Calculated properties

Ca₃Al₂O₆ (C3A) (space group R3c, No. 161) was studied in DFT-r2SCAN, where its conventional cell volume (hexagonal axes) equals 2673 Å³, its number of formula units Z equals 18 and its volume per atom equals 13.50 Å³.
BeSe (beryllium selenide) (space group P3̄m1, No. 164) was studied in r2SCAN+D3(BJ), where its conventional cell volume equals 73.06 Å³ and its number of formula units Z equals 2.
Within WC, PdNiSn4 (space group P4/mmm) is found to have a conventional cell volume (6 atoms) of 127.1 Å³.
Within DFT-PBEsol, intermetallic MnNi₅Cu₆ (space group Immm, No. 71) is found to have a conventional cell volume (Z = 2) of 264.0 Å³ and a volume per atom of 11.00 Å³.
Within SevenNet-0+D3(BJ) (machine-learned potential), InS (indium(II) sulfide) (space group P6̄m2, No. 187) is found to have a conventional cell volume (Z = 4) of 208.3 Å³.
tungsten tantalum silicide (W₃TaSi₅) (space group Cm, No. 8) was studied in rev-vdW-DF2, where its conventional cell volume equals 262.2 Å³, its number of atoms in the cell equals 18 and its volume per atom equals 14.56 Å³.
rock-salt manganese monosulfide was studied in DFT-HSE06, where its conventional cell volume equals 141.0 Å³, its number of formula units Z equals 4 and its volume per atom equals 17.63 Å³.
intermetallic Ti₃NbZn₈ (space group P3m1, No. 156) was studied in DFT-r2SCAN, where its conventional cell volume equals 177.0 Å³ and its number of formula units Z equals 1.
Within DFT-r2SCAN, magnesium titanium tantalum nitride (MgTi₂Ta₂N₆) (space group C2/m, No. 12) is found to have a conventional cell volume of 232.5 Å³ and a number of formula units Z of 2.
PbSnS2 (space group Pmc21) was studied in vdW-DF-cx, where its conventional cell volume (Z = 2) equals 201.5 Å³.
CsVO3 (space group Pbcm) was studied in PBE+U (remark: it relaxed far from the starting structure), where its conventional cell volume equals 459.2 Å³, its number of atoms in the cell equals 20 and its volume per atom equals 22.96 Å³.
LiAcFeH6 (space group P3m1) was studied in DFT-PBEsol, where its conventional cell volume (9 atoms) equals 86.18 Å³ and its volume per atom equals 9.575 Å³.
Within BEEF-vdW, C₁₆H₂₂Br₆F₂N₂Sn (space group P1̄, No. 2) is found to have a conventional cell volume (49 atoms) of 672.1 Å³ and a volume per atom of 13.72 Å³.
Within DFT-PBEsol, Br5 Cl1 Rb2 Zr1 (space group I4mm, No. 107) is found to have a conventional cell volume (Z = 2) of 585.2 Å³ and a volume per atom of 32.51 Å³.
Ge4 O32 Rh1 Sb1 Sn10 (space group Fmm2, No. 42) was studied in DFT-HSE06, where its conventional cell volume equals 2154 Å³ and its number of atoms in the cell equals 192.
Within DFT-r2SCAN, platinum aluminum germanide (Pt₄AlGe₃) (space group Cm, No. 8) is found to have a conventional cell volume (Z = 2) of 268.0 Å³.